When Sr3CaZrO6 (space group R-3c) is calculated with r2SCAN, the unit cell volume (hexagonal axes) is 1008 Å³, the number of atoms in the cell is 66 and the volume per atom is 15.27 Å³.

When PdTl2I2Br4 (space group I4/mmm) is calculated with r2SCAN+rVV10, the unit cell volume is 572.6 Å³ and the number of atoms in the cell is 18.

We ran TPSS on NiMo2Ti3 (space group P4/mmm) and found that its unit cell volume (Z = 1) is 89.08 Å³ and its volume per atom is 14.85 Å³.

We ran r2SCAN+rVV10 on Mn4H7 (space group P6_3/mmc) and found that its cell volume is 174.7 Å³ and its number of formula units Z is 2.